r2SCAN+D3(BJ)-ATM predicts that KRh2P2 (I4/mmm) has a conventional cell volume (Z = 2) of 195.7 Å³. SevenNet-0+D3(BJ) (machine-learned potential) gives Ba2CaB2Se4S2 (P-1) a volume of the conventional unit cell of 285.4 Å³ and a number of formula units Z of 1. PET-MAD-S 1.6 (machine-learned potential) predicts that Hf2Si3Ge5 (R3m, rhombohedral) has a cell volume (hexagonal axes) of 715.9 Å³ and a number of formula units Z of 3. r2SCAN+rVV10 gives La3MgO (Cmmm, orthorhombic) a unit cell volume of 539.2 Å³ and a number of formula units Z of 4.